* NbRhIrPt in Pmmm, #47: r2SCAN unscreened Drude plasma energy 4.94 eV, smallest principal value of unscreened ħω_p 4.76 eV, lowest plasmon energy 12.96 eV, solar absorptivity of the opaque material 38 %, visible light transmittance of a 10 nm film 8 %, hyperbolic bandwidth 0.00 eV
* NpB2 in P6/mmm: r2SCAN unscreened Drude plasma energy 4.23 eV, smallest principal value of unscreened ħω_p 4.02 eV, lowest plasmon energy 18.43 eV, solar absorptivity of the opaque material 41 %, visible light transmittance of a 10 nm film 20 %, hyperbolic bandwidth 0.00 eV